Calculated properties

ScNiAs (#186) | r2SCAN | reflectance (450 nm) 48 % | reflectance (550 nm) 51 % | reflectance (633 nm) 50 % | reflectance (650 nm) 50 %
YGa3 (#194) | r2SCAN | reflectance (450 nm) 67 % | reflectance (550 nm) 68 % | reflectance (633 nm) 67 % | reflectance (650 nm) 66 %